DFT results

Mn4Co3Ni (space group P4/mmm) by DFT (r2SCAN) → spectral position of the reflectivity minimum 650 nm, reflectivity at the dip wavelength 45 %
Zr4GaAl (space group P4/mcc) by DFT (r2SCAN) → electric field gradient V_zz at Zr 9.20 ×10²¹ V/m², η_Q(Zr) 0.18, absolute value of the nuclear quadrupole coupling constant of zirconium 39.2 MHz, highest pure quadrupole resonance frequency of zirconium 11.7 MHz, electric field gradient V_zz at Ga 7.53 ×10²¹ V/m², η_Q(Ga) 0.00
CaGe(BO3)2 (space group R-3), Be on B's site by r2SCAN with HSE06 band edges (remark: further charges may be stable) → free-to-bound emission linewidth at 300 K (electron capture in charge state 0) 0.80 eV
LiTl2PS4 (space group Fddd) by r2SCAN+rVV10 → m_e* 0.83 m_e
ZrAuAl2 (space group P4/mmm) by EAM (force field) (remark: doubtful: it relaxed to a cell whose proportions differ from the given one's by over 8%) → C11 100.2 GPa, C12 106.2 GPa, C13 76.47 GPa, C33 88.66 GPa, C44 16.60 GPa
Nd3RuO7 (space group Amm2), at 300 K by DFT (r2SCAN) → wavenumber below which modes carry 50% of the heat in a polycrystal with 100 nm grains 87 cm^-1, wavenumber below which modes carry 90% of the heat in a polycrystal with 100 nm grains 320 cm^-1
Pd2Be (space group I4/mmm), neutral Pd vacancy by r2SCAN with the RPA's correction → RPA-corrected palladium vacancy formation energy 2.03 eV
KHgPd2F8 (space group P-1) by DFT (r2SCAN) → 2p orbital population per F atom (occupied states) 5.6, centroid of the occupied F 2p PDOS (E_F = 0) -4.01 eV
ScPd2Sb (space group Pmmn) by DFT (r2SCAN) → average QTAIM charge of Sc 1.61 e, average QTAIM charge of Pd -0.68 e, average QTAIM charge of Sb -0.24 e
KPt2Se3 (space group R-3m) by r2SCAN+rVV10 → highest phonon frequency ω_max 232 cm^-1, highest long-wavelength LO phonon frequency ω_LO 232 cm^-1, arithmetic mean of the phonon frequencies 148 cm^-1, Debye temperature from the mean phonon frequency 284 K, width of the widest forbidden frequency range between phonon bands 9 cm^-1, phonon zero-point energy E_ZP 27.5 meV/atom
Ti2Fe2CoIrAl2 (space group P-4m2) by DFT (r2SCAN) → elastic constant C11 414 GPa, elastic constant C12 113 GPa, elastic constant C13 124 GPa, elastic constant C33 411 GPa, elastic constant C44 150 GPa, elastic constant C66 142 GPa
Ge(TeO3)2 (space group P2_1/c), Cr_Te by r2SCAN with HSE06 band edges → transition level ε(2+/+) measured from the VBM 1.17 eV, transition level ε(2+/+) measured down from the CBM 4.21 eV, transition level ε(+/0) measured from the VBM 2.29 eV, transition level ε(+/0) measured down from the CBM 3.09 eV, transition level ε(0/-) measured from the VBM 2.77 eV, transition level ε(0/-) measured down from the CBM 2.61 eV
Sr2CuO2Br (space group R-3m), Li_Sr, growth conditions giving the lowest defect formation energy by r2SCAN with HSE06 band edges → formation energy for E_F in the middle of the band gap 0.80 eV
Sc3Zr (space group P2_1/m) by DFT (r2SCAN) → elastic constant C11 113 GPa, elastic constant C12 40.2 GPa, elastic constant C13 36.8 GPa, elastic constant C22 120 GPa, elastic constant C23 40.3 GPa, elastic constant C33 111 GPa
RbNa2Au3As2 (space group R-3m) by r2SCAN+rVV10 (remark: without LO-TO splitting) → highest-frequency Γ mode without LO–TO splitting 232 cm^-1
CeYCl3 (space group C2/m) by hybrid DFT (HSE06) → calculated band gap E_g 1.11 eV
Na2BeB2O5 (space group C2/c), holes in the valence band by r2SCAN + SOC (remark: The holes are so heavy that they may hop rather than move in bands, which the calculation assumes) → peak τ-scaled power factor σS²/τ at 300 K 12 ×10¹⁰ W/(m K² s), peak τ-scaled power factor σS²/τ at 600 K 15 ×10¹⁰ W/(m K² s), peak τ-scaled power factor σS²/τ at 900 K 15 ×10¹⁰ W/(m K² s)
BaZnNiF7 (space group P2_1/c) by r2SCAN+U → magnetic polarization J 0.092 T
amorphous Si75Al16La9 oxide by a learned potential → mass per unit volume 2.647 g/cm3, atomic density 67.543 atoms/nm³, average coordination number of the cations 4.265
Y3Mg3PdCuAl (space group P-6) by DFT (r2SCAN) (remark: metallic, and in good metals electrons carry most of the heat) → Pugh's ratio B/G 2.43, P-wave velocity V_P 4.76 km s⁻¹, shear sound velocity 2.45 km s⁻¹, average sound velocity 2.74 km s⁻¹, Debye temperature 290 K, minimum phonon thermal conductivity 0.68 W m⁻¹ K⁻¹
In2ThSnTe4 (space group P2/m) by r2SCAN+rVV10 → calculated E_g (direct) 0.47 eV, calculated E_g^SOC 0.44 eV
silver indium selenide (110)/germanium selenide (100) stack by r2SCAN+rVV10 → work per unit area to separate the interface into two free surfaces 0.311 J/m^2, d_min (film–substrate) 2.84 Å, interface dipole 0.442 eV
Ba3GaSb3 (space group Pnma) by r2SCAN+rVV10 → m_e* 0.60 m_e
InGeTe3 (space group P-31m), I_Te, growth conditions giving the lowest defect formation energy by r2SCAN+rVV10 with HSE06 band edges → formation energy for E_F in the middle of the band gap 0.76 eV